Computed values

DFT (PBEsol) predicts that Ga4AlPAs4 (space group I-4m2, tetragonal) has a cell volume V of 443.3 Å³ and a number of formula units Z of 2. PET-MAD-S 1.6 (machine-learned potential) predicts that MgPbZn3S5 (space group R3m, rhombohedral) has a volume of the unit cell (hexagonal axes, Z = 3) of 677.3 Å³.